Simulation summary

KW4O8 (space group I4/m, no. 87) was studied in r2SCAN, where its magnetic moment equals 0.00 μB per formula unit.
Within r2SCAN, TlYTe2 (space group R-3m, no. 166) is found to have a magnetic moment per formula unit of 0.00 μB.
Mo2Mn6P3 (space group Pmmn, no. 59) was studied in r2SCAN, where its total magnetic moment per formula unit equals 0.00 μ_B.
Within PBE, MnFeSi (space group P63/mmc) (remark: another spin order may be lower) is found to have a total magnetic moment of 2.69 μB/formula unit.
Within r2SCAN, BaNiIrAs2 (space group I-4m2, no. 119) is found to have a total magnetic moment per formula unit of 0.00 μ_B.
FeMgSe (space group P-3m1, no. 164) was studied in LDA (VWN) (remark: another spin order may be lower), where its magnetic moment equals 2.23 μB/formula unit.
Within PBE+U, Sr4IrNiO8 (space group Cmmm, no. 65) is found to have a magnetic moment of 0.00 μB/formula unit.
GaSi64 (space group P-43m) was studied in r2SCAN, where its magnetic moment equals 0.00 μB per formula unit.
Within r2SCAN+rVV10, CsSn15Te15F (space group P1, no. 1) is found to have a total magnetic moment of 0.00 μB/formula unit.
Within r2SCAN, Mg4Al15Si13N35 (space group P3m1) is found to have a magnetic moment per formula unit of 0.00 μB.
Within r2SCAN, Nb4N3H2 (space group P-3m1, no. 164) is found to have a total magnetic moment per formula unit of 0.00 μ_B.
Al4SiC4 (space group Pnma, no. 62) was studied in r2SCAN, where its total spin moment per formula unit equals 0.00 μB.
KTlSe (space group P2_1/m, no. 11) was studied in r2SCAN+rVV10, where its total magnetic moment per formula unit equals 0.00 μ_B.
Within r2SCAN, U2Ni2Bi (space group P4/mbm, no. 127) is found to have a net magnetic moment of 0.00 μB per formula unit.
Within PBEsol+SOC, Co7Cu (space group Fm-3m, no. 225) (remark: another spin order may be lower) is found to have a net moment of 11.23 μB/formula unit.
Within r2SCAN+U, Ca3CoRhO6 (space group P-1, no. 2) is found to have a total magnetic moment of 0.00 μB/formula unit.
Within RPBE, manganese germanium diphosphide chalcopyrite (remark: in its own antiferromagnetic order) is found to have a total magnetic moment per formula unit of 0.00 μB.
Sc3Ru2Fe (space group P4/mmm, no. 123) was studied in r2SCAN (remark: other calculations of this phase find no net moment), where its total magnetic moment equals 1.78 μB per formula unit.
Within r2SCAN+rVV10, TiCl2F2 (space group I4/mmm, no. 139) is found to have a magnetic moment per formula unit of 0.00 μB.
Within PBEsol, Ca2CuNiO6 (space group P4/mmm, no. 123) (remark: another spin order may be lower) is found to have a net moment per formula unit of 1.36 μB.
Ni7Fe2S8 (space group R-3m, no. 166) was studied in r2SCAN, where its magnetic moment per formula unit equals 0.04 μB.
LiTi2O2N (space group P6_3/mmc, no. 194) was studied in r2SCAN, where its net magnetic moment equals 0.00 μB per formula unit.
Within r2SCAN, ErNbN2 (space group P6_3/mmc, no. 194) (remark: 4f moments left out) is found to have a net moment of 0.00 μB/formula unit.
Within r2SCAN+rVV10, NdAl3C3 (space group P-6m2) (remark: 4f moments left out) is found to have a total spin moment of 0.00 μB per formula unit.